First-principles data

r2SCAN with HSE06 band edges gives the point defect V<sub>Ca</sub> in B1 calcium oxide a unpaired electrons (charge -1) of 1 and a unpaired electrons (charge -2) of 0.00. r2SCAN with HSE06 band edges predicts that the point defect N<sub>Al</sub> in aluminum nitride (AlN) (P4<sub>2</sub>/mnm) has a unpaired electrons (charge -4) of 0.00. r2SCAN with HSE06 band edges predicts that the point defect In<sub>N</sub> in In<sub>2</sub>(CN<sub>2</sub>)<sub>3</sub> (R-3c) has a unpaired electrons (charge +4) of 0.00, a unpaired electrons (charge +2) of 0.00, a unpaired electrons (charge +1) of 1 and a unpaired electrons (charge 0) of 0.00. r2SCAN with HSE06 band edges predicts that the point defect Mn<sub>Rh</sub> in rhodium(III) oxide (Rh<sub>2</sub>O<sub>3</sub>) (Pbcn) (remark: further charges may be stable) has a unpaired electrons (charge +1) of 3, a unpaired electrons (charge 0) of 4 and a unpaired electrons (charge -1) of 5. r2SCAN with HSE06 band edges predicts that the point defect O<sub>Te</sub> in osmium ditelluride (OsTe<sub>2</sub>) (Pnnm) (remark: further charges may be stable) has a unpaired electrons (charge 0) of 0.00 and a unpaired electrons (charge -1) of 1. r2SCAN+rVV10 with HSE06 band edges predicts that the point defect Se<sub>Zn</sub> in Mg<sub>3</sub>ZnSe<sub>4</sub> (P-43m) has a unpaired electrons (charge +2) of 0.00, a unpaired electrons (charge +1) of 1, a unpaired electrons (charge 0) of 0.00, a unpaired electrons (charge -1) of 1 and a unpaired electrons (charge -2) of 0.00. r2SCAN+rVV10 with HSE06 band edges predicts that the point defect Sn<sub>As</sub> in arsenic triselenide (As<sub>2</sub>Se<sub>3</sub>) (C2/m) (Wyck. 4i, x/a = 0.3, y/b = 0, z/c = 0.86) (remark: further charges may be stable) has a unpaired electrons (charge +1) of 0.00 and a unpaired electrons (charge 0) of 1. r2SCAN with HSE06 band edges gives O on F's site in SbO2F (Cc) (remark: further charges may be stable) a unpaired electrons (charge 0) of 1 and a unpaired electrons (charge -1) of 0.00.